DFT results

rock-salt ZnO (space group Fm-3m), +1.5% uniaxial strain along [001] by DFT-HSE06 → computed minimum vertical band gap 3.635 eV [experiment: unstrained ZnO (P63mc): band gap 3.4 eV (0 K)]
AtCaF (space group #129), ultrathin sheet, 1 layer by HSE06+D3 → computed minimum vertical band gap 4.511 eV
Ca2Si (space group Fm-3m), +4.5% uniaxial strain along [001], other dimensions held by DFT-r2SCAN → computed minimum vertical band gap 0.663 eV [experiment: unstrained Ca2Si (Pnma): band gap 0.9 eV (298 K, from conductivity slope or optical absorption edge, not stated which)]
CsK2RbSb2Zn (space group #160), on the lattice of CsRbK2ZnAs2 by M05-2X → computed minimum vertical band gap 3.585 eV